| Crystal | Space group | Case | Theory | Remark | Result |
|---|---|---|---|---|---|
| Ba3 Ga4 Sn4 | Immm | - | r2SCAN | - | mean interband ε2 from 800 to 2500 nm 22 |
| CuAgZn | P4/nmm | - | r2SCAN | - | permittivity at 633 nm (ε1) -19; permittivity at 633 nm (ε2) 3.1 |
| C30H20 | P-1 | 2 GPa | rVV10 | doubtful: the cell isn't fully relaxed | mean electron effective mass 2.51 electron masses |
| In1 Nb1 O6 Sr2 | P21/c | N at the O position (N_O), 4e site, x = 0.19, y = 0.21, z = 0.46, in the growth limit that most favours the defect | r2SCAN with HSE06 band edges | further charges may be stable | formation energy with Fermi level at valence band top (charge +3) -1.87 eV; formation energy with Fermi level at valence band top (charge +2) -0.50 eV; formation energy with Fermi level at valence band top (charge +1) 1.33 eV; formation energy with Fermi level at valence band top (charge 0) 2.90 eV; formation energy with Fermi level at valence band top (charge -1) 4.82 eV |
| Br1 C1 Ce1 | C2/m | - | r2SCAN+rVV10 | - | field gradient Vzz (C) -4.28 ×10²¹ V/m²; field gradient's asymmetry (C) 0.00; field gradient Vzz (Br) 2.62 ×10²¹ V/m²; field gradient's asymmetry (Br) 0.01; quadrupole coupling size (Br) 19.5 MHz; highest NQR line (Br) 9.77 MHz |
| Bi1 O1 S2 Y1 | P4/nmm | - | r2SCAN+rVV10 | - | electrons per atom (filled shells, Y 4d) 1.2; band centre from the valence band top (filled shells, Y 4d) -3.15 eV; electrons per atom (filled shells, Bi 6s) 1.9; band centre from the valence band top (filled shells, Bi 6s) -10.36 eV; electrons per atom (filled shells, Bi 6p) 1.9; band centre from the valence band top (filled shells, Bi 6p) -3.67 eV |
| Mn5 Si1 | C2/m | - | r2SCAN | - | states at the Fermi level 0.53 per eV per atom |
| Ba3Lu4O9 | R3 | - | r2SCAN | signs depend on the cell's orientation | electrons' part of the Pockels coefficient (r11) 0.49 pm/V; electrons' part of the Pockels coefficient (r33) 0.00 pm/V; electrons' part of the Pockels coefficient (r13) 0.02 pm/V; electrons' part of the Pockels coefficient (r51) 0.01 pm/V; electrons' part of the Pockels coefficient (r41) 0.00 pm/V; electrons' part of the Pockels coefficient (r22) 0.00 pm/V |